DFT results

Crystal, Symmetry, Method, Result
BaMgAu2Sn, I-4m2, r2SCAN, Ba 5d contribution to N(EF) in states per eV per Ba atom 0.60; Au 5d contribution to N(EF) in states per eV per Au atom 0.084; Sn 5s contribution to N(EF) in states per eV per Sn atom 0.031; Sn 5p contribution to N(EF) in states per eV per Sn atom 0.75
Mo3Rh5, Amm2, r2SCAN, Mo 4d contribution to N(EF) in states per eV per Mo atom 0.87; Rh 4d contribution to N(EF) in states per eV per Rh atom 0.68
Cu3Co3Te8, R-3m, r2SCAN, Cu 3d contribution to N(EF) in states per eV per Cu atom 0.19; Co 3d contribution to N(EF) in states per eV per Co atom 0.37; Te 5s contribution to N(EF) in states per eV per Te atom 0.014; Te 5p contribution to N(EF) in states per eV per Te atom 0.43
CaMg4Ag2, P42/mnm, r2SCAN, Ca 3d contribution to N(EF) in states per eV per Ca atom 0.51; Ag 4d contribution to N(EF) in states per eV per Ag atom 0.022
ScZr3Mn8, Cm, r2SCAN, Sc 3d contribution to N(EF) in states per eV per Sc atom 0.71; Zr 4d contribution to N(EF) in states per eV per Zr atom 0.78; Mn 3d contribution to N(EF) in states per eV per Mn atom 0.46
Sc5CuAg4, P4/mmm, r2SCAN, Sc 3d contribution to N(EF) in states per eV per Sc atom 0.88; Cu 3d contribution to N(EF) in states per eV per Cu atom 0.11; Ag 4d contribution to N(EF) in states per eV per Ag atom 0.062
Ti3Al2Sn, Cmmm, r2SCAN, Ti 3d contribution to N(EF) in states per eV per Ti atom 0.89; Al 3p contribution to N(EF) in states per eV per Al atom 0.10; Sn 5s contribution to N(EF) in states per eV per Sn atom 0.005; Sn 5p contribution to N(EF) in states per eV per Sn atom 0.094
Pd8PtBi2, Immm, r2SCAN, Pd 4d contribution to N(EF) in states per eV per Pd atom 0.52; Pt 5d contribution to N(EF) in states per eV per Pt atom 1.21; Bi 6s contribution to N(EF) in states per eV per Bi atom 0.16; Bi 6p contribution to N(EF) in states per eV per Bi atom 0.40
La2Fe5Co12, R-3m, r2SCAN, La 5d contribution to N(EF) in states per eV per La atom 0.50; La 4f contribution to N(EF) in states per eV per La atom 0.086; Fe 3d contribution to N(EF) in states per eV per Fe atom 0.47; Co 3d contribution to N(EF) in states per eV per Co atom 0.83
Fe2NiPt9, P4/mmm, r2SCAN, Fe 3d contribution to N(EF) in states per eV per Fe atom 0.39; Ni 3d contribution to N(EF) in states per eV per Ni atom 1.27; Pt 5d contribution to N(EF) in states per eV per Pt atom 0.67
VCrMn2, Fm-3m, r2SCAN, V 3d contribution to N(EF) in states per eV per V atom 0.23; Cr 3d contribution to N(EF) in states per eV per Cr atom 0.31; Mn 3d contribution to N(EF) in states per eV per Mn atom 0.13
Ba4Pd3, R-3m, r2SCAN, Ba 5d contribution to N(EF) in states per eV per Ba atom 0.50; Pd 4d contribution to N(EF) in states per eV per Pd atom 0.065
SrAgZn2, R3m, r2SCAN, Sr 4d contribution to N(EF) in states per eV per Sr atom 0.72; Ag 4d contribution to N(EF) in states per eV per Ag atom 0.044; Zn 3d contribution to N(EF) in states per eV per Zn atom 0.007
ScNiSb2, P4/nmm, r2SCAN, Sc 3d contribution to N(EF) in states per eV per Sc atom 0.70; Ni 3d contribution to N(EF) in states per eV per Ni atom 0.73; Sb 5s contribution to N(EF) in states per eV per Sb atom 0.032; Sb 5p contribution to N(EF) in states per eV per Sb atom 0.37
Y4InC2S, P-6m2, r2SCAN, Y 4d contribution to N(EF) in states per eV per Y atom 0.30; In 5s contribution to N(EF) in states per eV per In atom 0.047; In 5p contribution to N(EF) in states per eV per In atom 1.35; C 2p contribution to N(EF) in states per eV per C atom 0.065; S 3p contribution to N(EF) in states per eV per S atom 0.005
MgAgAl, Amm2, r2SCAN, Ag 4d contribution to N(EF) in states per eV per Ag atom 0.035; Al 3p contribution to N(EF) in states per eV per Al atom 0.30
Rh2ZnAl, Fm-3m, r2SCAN, Rh 4d contribution to N(EF) in states per eV per Rh atom 0.37; Zn 3d contribution to N(EF) in states per eV per Zn atom 0.014; Al 3p contribution to N(EF) in states per eV per Al atom 0.14
La4SbAsS2, P2/m, r²SCAN+rVV10, S 3p contribution to N(EF) in states per eV per S atom 0.048
Y3CuGa3Si2, P-62m, r2SCAN, Y 4d contribution to N(EF) in states per eV per Y atom 0.52; Cu 3d contribution to N(EF) in states per eV per Cu atom 0.14; Ga 4s contribution to N(EF) in states per eV per Ga atom 0.067; Ga 4p contribution to N(EF) in states per eV per Ga atom 0.19; Si 3p contribution to N(EF) in states per eV per Si atom 0.24
Sr2RhPd4Sn3, P-4m2, r2SCAN, Sr 4d contribution to N(EF) in states per eV per Sr atom 0.48; Rh 4d contribution to N(EF) in states per eV per Rh atom 2.01; Pd 4d contribution to N(EF) in states per eV per Pd atom 0.42; Sn 5s contribution to N(EF) in states per eV per Sn atom 0.083; Sn 5p contribution to N(EF) in states per eV per Sn atom 0.65
Ti2Ta2In, I4/mmm, r2SCAN, Ti 3d contribution to N(EF) in states per eV per Ti atom 1.15; Ta 5d contribution to N(EF) in states per eV per Ta atom 0.71; In 5s contribution to N(EF) in states per eV per In atom 0.017; In 5p contribution to N(EF) in states per eV per In atom 0.34
La3U2Tc4, C2/m, r2SCAN, La 5d contribution to N(EF) in states per eV per La atom 0.69; La 4f contribution to N(EF) in states per eV per La atom 0.059; U 6d contribution to N(EF) in states per eV per U atom 0.50; U 5f contribution to N(EF) in states per eV per U atom 1.07; Tc 4d contribution to N(EF) in states per eV per Tc atom 0.49
HfNbTe4, C2/m, r²SCAN+rVV10, Hf 5d contribution to N(EF) in states per eV per Hf atom 0.49; Nb 4d contribution to N(EF) in states per eV per Nb atom 1.59; Te 5s contribution to N(EF) in states per eV per Te atom 0.011; Te 5p contribution to N(EF) in states per eV per Te atom 0.22
Rb2Ce2ScS6, C2/m, r²SCAN+rVV10, Ce 5d contribution to N(EF) in states per eV per Ce atom 0.008; Ce 4f contribution to N(EF) in states per eV per Ce atom 5.09; Sc 3d contribution to N(EF) in states per eV per Sc atom 0.009; S 3p contribution to N(EF) in states per eV per S atom 0.005